Calculated properties

[r2SCAN+U+rVV10 shifted to the HSE06 gap] Cr2VI6 (space group C2/m): refractive index n (λ → ∞) = 2.21, electronic dielectric constant = 4.90, refractive index at 589 nm = 2.23, long-wavelength birefringence = 0.145, optical anisotropy Δn (589 nm) = 0.532, optical absorption edge at 1 μm⁻¹ (direct transitions only) = 1.83 eV
[PET-MAD-S 1.6+D3(BJ) (machine-learned potential)] ordered Hf0.5Ti0.5S2 (space group No. 164), under biaxial strain of +2.4% in the (0001) plane: volume per atom = 21 A^3/atom
[r2SCAN meta-GGA] GaInPd (space group No. 62): Pd 4d contribution to N(EF) in states per eV per Pd atom = 0.21, In 5s contribution to N(EF) in states per eV per In atom = 0.12, In 5p contribution to N(EF) in states per eV per In atom = 0.21, Ga 4s contribution to N(EF) in states per eV per Ga atom = 0.11, Ga 4p contribution to N(EF) in states per eV per Ga atom = 0.26
[r2SCAN+rVV10] P63/mmc Cr2AlC(0001) on P42/mnm MoO2(100), fit 2: work of separation = 3.53 J/m^2, shortest nearest-neighbor distance across the interface = 1.95 Å, work function difference (Cr2AlC minus MoO2) = -1.49 eV
[r2SCAN meta-GGA] MgSr2F6 (space group No. 139): formation energy per atom = -4.0 eV atom⁻¹
[r2SCAN meta-GGA] Al3Au2RhZr3 (space group No. 189): shear elastic modulus = 71.6 GPa, Young modulus = 185 GPa, Poisson's coefficient ν = 0.29, density = 8.69 g/cm³, bulk modulus B = 150 GPa, universal anisotropy index (5G_V/GR + KV/KR − 6) = 0.43
[r2SCAN meta-GGA] VNbO5 (space group No. 62), (100) surface plane, O termination above V: energy of occupied surface states above the valence band maximum = 0.14 eV, mean of the two principal surface stresses (tension positive) = -0.2 N/m
[r2SCAN meta-GGA] Y2LaC6 (space group No. 12): absorption cross section per unit volume of a small sphere in water from 400 to 700 nm = 70 μm²/μm³, absorption cross section per unit volume of a small sphere in water from 700 to 1350 nm = 2.7 μm²/μm³
[r2SCAN+U+rVV10] Fe2CdI2Br6 (space group No. 147): mh* (ab plane) = 2.9 mₑ, hole effective mass along the c axis = 43 mₑ
[DFT (PBEsol)] LiPd2Ca2 (space group No. 71) (remark: without LO-TO splitting): ω_max(Γ) = 403 cm-1
[r2SCAN, of the electrons alone, at long wavelengths] Li3TbTe3 (space group R-3): birefringence Δn = 0.004, RI = 2.432
[r2SCAN meta-GGA] Ru2La2Si2B (space group No. 12): average atomic basin volume of lanthanum from Bader analysis = 22.1 Å^3, average atomic basin volume of ruthenium from Bader analysis = 21.2 Å^3, average atomic basin volume of silicon from Bader analysis = 19.4 Å^3, average atomic basin volume of boron from Bader analysis = 12.1 Å^3
[r2SCAN+rVV10] Mn3CrSe8 (space group R-3m): Vzz at the Mn nucleus = 0.39 ×10²¹ V/m², EFG asymmetry parameter η at the Mn site = 0.19, absolute value of eQV_zz/h at the manganese nucleus = 3.14 MHz, Mn NQR frequency ν_NQR (highest line) = 0.937 MHz
[HISS] CuMn3Au8 (space group No. 12) (remark: doubtful: the cell and its end members may not have kept one structure): enthalpy of mixing ΔH_mix from the I4/mmm end members Au2Cu and Au2Mn = 21.15 meV per atom
[r2SCAN meta-GGA] Sr3Ir4Sn4 (space group I-43m): bulk modulus B0 = 104 GPa
[HSE06 hybrid DFT] Ga2PdPtV2 (space group No. 187) (remark: not the ground state; doubtful: it includes the strain energy of another functional's geometry): formation energy per atom = -0.5 eV atom⁻¹
[r2SCAN meta-GGA] Bi2SnPd7P2 (space group No. 139): C11 = 160 GPa, C12 = 115 GPa, C13 = 82.2 GPa, C33 = 177 GPa, C44 = 28.1 GPa, C66 = 68.4 GPa
[HSE06 hybrid DFT] ScTiPd4Al2 (space group P4/mmm): volume per atom = 15 A^3/atom
[r2SCAN meta-GGA] Ba7Ge(BO3)6 (space group R-3), at 600 K: 50% quantile of the κL-weighted phonon frequency distribution = 39 cm-1, 90% quantile of the κL-weighted phonon frequency distribution = 150 cm-1
[HSE06 hybrid DFT] Ti2YO5F (space group No. 62): magnetic moment = 0.0 μB/atom
[r2SCAN+rVV10] dhcp gold: shear elastic modulus = 21 GPa, Young modulus = 62 GPa; vs experimental value: Au (Fm-3m): shear modulus = 28.2 GPa (polycrystal), Young's modulus = 74.5 GPa (polycrystal, cast)
[r2SCAN shifted to the HSE06 gap] TaMgLaCaO6 (space group No. 7): index of refraction at 589 nm for light polarized 18° from the c-axis = 2.02, refractive index nb at 589 nm = 2.03, refractive index at 589 nm for light polarized at 17° to a = 2.04
[strained cells' stresses (r2SCAN+rVV10)] zincblende magnesium telluride, temperature: 600, carriers: electrons, doping: 19: input longitudinal modulus for the AMSET calculation = 56 GPa
[r2SCAN+U+rVV10] MnHg2TlCl8 (space group No. 2): band center ε_3d − E_VBM of occupied Mn states = -3.52 eV, chlorine 3p occupation number per atom = 5.5, band center ε_3p − E_VBM of occupied Cl states = -1.85 eV
[HSE06 hybrid DFT] InNaCs2Br3Cl3 (space group No. 42): theoretical VBM–CBM gap = 3.6 eV
[HSE06 + SOC] InAs0.75P0.25/In0.8125Ga0.1875As on InAs0.5P0.5(001): conduction-band offset (In0.8125Ga0.1875As minus InAs0.75P0.25) = -0.079 eV, valence-band offset (InAs0.75P0.25 minus In0.8125Ga0.1875As) = -0.073 eV, theoretical band gap Eg of InAs0.75P0.25 = 0.554 eV, theoretical band gap Eg of In0.8125Ga0.1875As = 0.403 eV
[r2SCAN meta-GGA] sodium scandium diphosphate (NaScP2O7) (space group No. 14): frequency of the strongest IR mode = 921 cm-1, absolute infrared intensity of the most intense band = 1460 km/mol, sum of infrared (IR) band intensities = 9482 km/mol, highest longitudinal-optic (LO) polar mode frequency = 1281 cm-1
[r2SCAN meta-GGA] ZnSrF5 (space group No. 15): zinc 3d occupation number per atom = 9.6, band center ε_3d − E_VBM of occupied Zn states = -4.78 eV, fluorine 2p occupation number per atom = 5.7, band center ε_2p − E_VBM of occupied F states = -1.77 eV
[r2SCAN + SOC] WUCd2O8 (space group No. 65): valence-band spin splitting = 0.00 meV, coefficient α of the SOC-induced valence-band spin splitting = 0.00 eV Å, conduction-band spin splitting = 0.00 meV, conduction-band spin-splitting coefficient α = 0.00 eV Å
[HSE06 hybrid DFT] Os2ZnSr6O12 (space group No. 12): theoretical VBM–CBM gap = 2.7 eV
[r2SCAN+rVV10] Bi2Na2KRb3 (space group No. 156), at T = 300 K: a-axis lattice thermal conductivity of a single 100 nm grain = 0.70 W/mK, b-axis κph within one 100 nm crystallite = 0.70 W/mK, grain-interior phonon thermal conductivity parallel to c at 100 nm grain size = 0.46 W/mK
[r2SCAN+rVV10] I4/mmm In(101) on Fm-3m Al(111): work of separation = 1.18 J/m^2, shortest nearest-neighbor distance across the interface = 2.86 Å, work function difference (In minus Al) = -0.132 eV